compound & symmetry & theory & upper bound of the lowest-frequency phonon gap divided by its lower bound (r²SCAN including dispersion interactions, 1 without a gap) & r2SCAN zero-point vibrational energy [meV/atom] & vibrational entropy S_vib at 298 K (r2SCAN) [J/(mol K)] \\
\hline
Ba2La2Se5 & Cmcm & r2SCAN+rVV10, harmonic & 1 & 20.2 & 392.4 \\